First-principles data

At the r²SCAN+rVV10 level, Pnma CaSnO3(001) on F-43m ZnSe(110) shows a work of separation of 1.20 J/m², a shortest distance across of 1.98 Å and an interface dipole of -0.810 eV.
At the r²SCAN+rVV10 level, cubic LaSb(100) grown on tetragonal PdHg(101) shows a work of separation of 1.48 J/m², a shortest distance across of 2.67 Å and a contact potential of -0.841 eV.
According to r²SCAN+rVV10, tetragonal TiAlN₂(001) [rock salt (100)] grown on tetragonal SnO(001) (remark: this method failed a lab check: work of separation) has a work of separation of 0.79 J/m².
At the r²SCAN+rVV10 level, Pm-3m BaNbO3(100) on P21/c MoO2(010) shows a work of separation of 1.77 J/m², a shortest distance across of 2.46 Å and a contact potential of -3.78 eV.